DFT results

compound, symmetry, theory, remark, result
Pt2CuAl4, I4/mmm, r²SCAN, -, unit-cell volume 208.8 Å³; number of atoms in the cell 14
tetragonal Ce3Ni2O6, "I4/mmm, No. 139", r²SCAN, doubtful, unit-cell volume (22 atoms) 284.3 Å³
monoclinic Na2In2GeS6, "Cc, No. 9", r2SCAN+rVV10, -, unit-cell volume 1099 Å³; number of formula units Z 4; volume per atom 24.97 Å³
tetragonal CsHf2Ta5Bi, "P4/nmm, No. 129", r2SCAN+rVV10, -, unit-cell volume 439.7 Å³; number of atoms in the cell 18